Calculated properties

MACE-MPA-0 (machine-learned potential) run on InGaAl2O6 [R3] finished: cell volume (hexagonal axes, 30 atoms) = 301.5 Å³
HSE12s run on Hf2MnAu [P4/mmm] finished: cell volume (Z = 1) = 71.11 Å³
r2SCAN run on VMnFeGa [F-43m] finished: cell volume = 212.8 Å³, number of formula units Z = 4, volume per atom = 13.30 Å³
rigid-ion Morse (force field) run on tetragonal Sr3Ge2O7 [No. 139] finished: cell volume = 296.5 Å³, number of atoms in the cell = 24, volume per atom = 12.36 Å³
HSE06 run on tetragonal Zn2SSe [No. 115] finished: cell volume = 172.1 Å³, number of formula units Z = 2
OFR2 run on MgPt6Si [P4/mmm] finished: cell volume (Z = 1) = 117.4 Å³
r²SCAN+rVV10 run on BaCu2Si [R3m] finished: cell volume (hexagonal axes) = 255.7 Å³, number of atoms in the cell = 12
PBE run on orthorhombic Dy12Mn2Co3Pb [No. 71] finished: cell volume = 885.2 Å³, number of atoms in the cell = 36, volume per atom = 24.59 Å³